Computed values

L21 InPd$_{2}$Sc (111), terminated by a half layer of In, with Pd beneath; DFT-r2SCAN; E$_{surf}$: 1.6 J m-2
Pu$_{3}$UTl$_{4}$S$_{8}$ in R-3m; r2SCAN+rVV10; mean atomic volume: 27 A^3/atom